DFT results

Compound; Space group; Theory; Modulus of rigidity [GPa]; Young's modulus E [GPa]
Er₄Mg₃Si₂; No. 65; r2SCAN; 43; 104